Simulation summary

cubic MnRhPtZn (F-43m) was studied in r2SCAN, where its energy above hull equals 14 meV/atom, its cohesive energy equals 4.54 eV/atom, its states at Fermi level equals 0.37 per eV per atom, its unenhanced Sommerfeld coefficient equals 3.48 mJ/(mol K²), its density equals 12.4 g/cm³ and its formation energy with spin-orbit coupling equals -0.573 eV/atom.
Within r2SCAN, tetragonal HfNiRu2B (P4/mmm) is found to have an energy above hull of 35 meV/atom, a cohesive energy of 6.49 eV/atom, a states at Fermi level of 0.23 per eV per atom, an unenhanced Sommerfeld coefficient of 2.75 mJ/(mol K²), a density of 11.49 g/cm³ and a formation energy with spin-orbit coupling of -0.527 eV/atom.
orthorhombic CaIr2In3 (Cmcm) was studied in r2SCAN, where its energy above hull equals 51 meV/atom, its cohesive energy equals 4.32 eV/atom, its states at Fermi level equals 0.53 per eV per atom, its unenhanced Sommerfeld coefficient equals 7.50 mJ/(mol K²), its density equals 10.07 g/cm³ and its formation energy with spin-orbit coupling equals -0.389 eV/atom.
Within a learned potential, harmonic, at constant volume, without any electrons' part, on a structure that the potential relaxed and DFT didn't, tetragonal SrCaO3 (P4/nmm) is found to have a harmonic heat capacity at 298 K by a learned potential of 104.5 J/(mol K).